compound & space group & functional & formation energy [eV/atom] \\
\hline
Y8C3OS4 & No. 166 & r²SCAN & -1.85 \\
HfCuSi & No. 129 & r²SCAN & -0.64 \\
Ba2Sr3Zn4 & No. 14 & r²SCAN & -0.14 \\
GePbC3 & No. 166 & SCAN+rVV10 & 1.22 \\